Computed values

Formula, Space group, Theory, Remark, Net magnetic moment [μB per atom]
monoclinic Cl1 Cu1 Te2, "P21/c, no. 14", r2SCAN+rVV10, -, 0.00
hexagonal K1 Pb2 Sb1 Te4, "P63/mmc, no. 194", r2SCAN+rVV10, -, 0.00
tetragonal Cl6 Mg1 Mn2, "P42/mnm, no. 136", r2SCAN+U, -, 0.00
tetragonal Ru1 Sn2, "I4/mcm, no. 140", r2SCAN, -, 0.00
rhombohedral Ba1 Tl6, "R-3, no. 148", r2SCAN, -, 0.00
rhombohedral Cl9 Pb3 Sc1, "R-3, no. 148", r2SCAN, -, 0.00
trigonal H13 Li3 Na2 Si2, "P321, no. 150", r2SCAN, -, 0.00
hexagonal B1 Be2 C1 N1, "P63/mmc, no. 194", HSE06, -, 0.00
LuI3, P63/mmc, r2SCAN+D4, -, 0.00
tetragonal C4 Ca1 Na2, "P-4m2, no. 115", r2SCAN, -, 0.00
trigonal Cl6 Co2 Ni1, "P-3m1, no. 164", r2SCAN+U, the magnetic order is undecided, 0.22
triclinic Cr5 Mn1 O16, "P-1, no. 2", r2SCAN+U, -, 0.05
LiLuO2, Pnma, r2SCAN, -, 0.00
cubic Co2 Pa1 U1, "P213, no. 198", r2SCAN, the magnetic order is undecided, 0.06
hexagonal As1 Cd1 K1, "P-6m2, no. 187", r2SCAN+rVV10, -, 0.00
tetragonal Ge2 Hg1 Sr5, "I4/mcm, no. 140", PBE, -, 0.00